DFT results

When the (100) surface of Ca2AsH [P4/nmm] (10.9 Å film) is calculated with DFT-LDA (remark: doubtful: it includes the strain energy of another functional's geometry), the surface energy γ is 0.76 J/m^2.
We ran r2SCAN+rVV10 on the (001) surface plane of SrLaPt [Pnma] and found that its surface energy γ is 0.69 J/m^2.
When the (021) surface plane of In15AlSb16 [Cm] is calculated with r2SCAN meta-GGA, the surface energy γ is 0.40 J/m^2.
We ran r2SCAN meta-GGA on the (001) surface plane of Zr4NbC4 [I4/m] (4.7 Å film) and found that its surface energy γ is 1.76 J/m^2.